Computed values

Calculations on Cl on C's site next to Ga on Si's site in 4H-SiC (P63mc) with hybrid DFT (HSE06) yield a spin magnetic moment in the +2 charge state of 0 Bohr magnetons, a spin magnetic moment in the +1 charge state of 1 Bohr magnetons, a spin magnetic moment in the 0 charge state of 0 Bohr magnetons, a spin magnetic moment in the -1 charge state of 1 Bohr magnetons and a spin magnetic moment in the -2 charge state of 0 Bohr magnetons.
With hybrid DFT (HSE06), we obtain for Ga vacancy in CuAu-I ordered InGaAs2 (P-4m2) (an ordered alloy) (remark: v_Ga can rearrange into a lower defect; another spin is within 0.1 eV) a spin magnetic moment in the -1 charge state of 0 Bohr magnetons.
Calculations on S on P's site next to a vacancy of In in zinc-blende InP (F-43m) with hybrid DFT (HSE06) (remark: S_P–v_In can rearrange into a lower defect) yield a spin magnetic moment in the -1 charge state of 1 Bohr magnetons and a spin magnetic moment in the -2 charge state of 0 Bohr magnetons.
With hybrid DFT (HSE06), we obtain for the (Li_Ga + Li_Ga) complex in wurtzite GaN (remark: Li_Ga–Li_Ga(-4) may not be converged) a spin magnetic moment in the -4 charge state of 0 Bohr magnetons.